LaMg₂Si₂ (I4/mmm) | DFT (r2SCAN) | La 5d partial density of states at the Fermi level per eV per La atom: 0.87 | La 4f partial density of states at the Fermi level per eV per La atom: 0.11 | Si 3p partial density of states at the Fermi level per eV per Si atom: 0.32